DFT results

Formula & Space group & Theory & Remark & Result \\
\hline
SrCd & Pm-3m & DFT (LDA) & - & unit cell volume (2 atoms) 59.41 Å³; volume per atom 29.71 Å³ \\
trigonal SrLaCu2P2 & P-3m1 & PET-OMAD-S (machine-learned potential) & - & unit cell volume (Z = 1) 118.3 Å³ \\
NaLiTaNbO6 & C2 & SevenNet-l3i5 (machine-learned potential) & - & unit cell volume 270.7 Å³; number of atoms in the cell 20; volume per atom 13.54 Å³ \\
tetragonal CsLi2AsO4 & I-42m & DFT (PBEsol) & - & unit cell volume (16 atoms) 233.9 Å³ \\
NaAlO2 & R-3m & PBE+D3 & - & unit cell volume (hexagonal axes, Z = 3) 133.3 Å³; volume per atom 11.11 Å³ \\
rhombohedral Tl2PtTe3O12 & R-3m & DFT (r2SCAN) & - & unit cell volume (hexagonal axes, 54 atoms) 773.3 Å³; volume per atom 14.32 Å³ \\
CaFeOS & P63mc & DFT (r2SCAN) & - & unit cell volume 136.1 Å³; number of atoms in the cell 8; volume per atom 17.01 Å³ \\
Sc2Zr3Co2 & C2/m & hybrid DFT (HSE06) & - & unit cell volume (14 atoms) 273.9 Å³; volume per atom 19.57 Å³ \\
rhombohedral In6MoO12 & R-3 & DFT (r2SCAN) & - & unit cell volume (hexagonal axes, Z = 3) 700.5 Å³ \\
2H-WS2 & - & GFN1-xTB (tight binding) & doubtful: it relaxed to a cell whose proportions differ from the given one's by over 8% & unit cell volume (6 atoms) 102.5 Å³; volume per atom 17.08 Å³ \\
La2CeN3 & C2/c & DFT (r2SCAN) & - & unit cell volume 427.0 Å³; number of atoms in the cell 24; volume per atom 17.79 Å³ \\
tetragonal Fe4Mn2CoPt & P4/mmm & DFT (PBE) & - & unit cell volume 98.61 Å³; number of atoms in the cell 8 \\